Compound	Symmetry	Case	Method	Result
CaIn2As2	P63/mmc	-	r2SCAN+rVV10	effective hole mass parallel to the ab plane 0.70 m_0; mh* (∥ c) 0.052 m_0
Zr5S4	I4/m	-	HSE06	DOS within ~0.2 eV of EF 0.551 states/eV per atom
CaMg5Ga2	Immm	-	r²SCAN	stiffness matrix element C44 7.0 GPa; stiffness matrix element C55 36.2 GPa; stiffness matrix element C66 39.7 GPa
WOCl4	I4	-	r2SCAN+rVV10 and r2SCAN	stiffness matrix element C11 18.0 GPa; stiffness matrix element C12 9.9 GPa; stiffness matrix element C13 8.3 GPa; stiffness matrix element C33 75.9 GPa; stiffness matrix element C44 11.0 GPa; stiffness matrix element C66 14.4 GPa
HgC4N3H5Cl2	P21/m	(001) surface, ending in H over C and 2 H	r2SCAN+rVV10	outward displacement of the outermost H atoms relative to the slab centre 0.03 Å
Cd2Hg2STe3	Pmm2	-	PET-OMAD-S (machine-learned potential)	frequency of the lowest Γ-point optical mode (negative values denote imaginary frequencies) 20.91 cm^-1; orientation-averaged phonon thermal conductivity at room temperature 0.765 W/(m·K); average κL at room temperature (isotopically pure) 0.767 W/(m·K)
melt-quenched amorphous Si0.94Y0.06O1.97	-	-	a learned potential	ρ_mass 2.322 g/cc; atomic number density 65.697 atoms/nm³; cation coordination number (average) 4.102
Ru4Ir4Co	-	film with its surfaces parallel to the (100) planes, ~8 Å thick, indexed on the ordered crystal's axes, outermost Ir replaced by Cu	PBEsol	DOS within ~0.2 eV of EF 1.247 states/eV per atom; spin polarisation in the vicinity of the Fermi level -14.46 %; largest on-site spin moment 1.195 μ_B